Task: estimate the GGA-PBEsol result for Pd5MnSi (P4/mmm, tetragonal).
Answer: volume of the unit cell (7 atoms) 102.2 Å³ and volume per atom 14.60 Å³

Task: estimate the r²SCAN+rVV10 result for Cu19Sn16 (P1).
Answer: unit cell volume 611.4 Å³, number of formula units Z 1 and volume per atom 17.47 Å³

Q: What does r²SCAN give for HfScLaO5 (P21, monoclinic)?
A: The conventional cell volume (32 atoms) is 440.6 Å³.

Q: What does PET-OMAD-S (machine-learned potential) give for Hf5C2N3 (R-3m, rhombohedral)?
A: The unit-cell volume (hexagonal axes, Z = 3) is 351.8 Å³.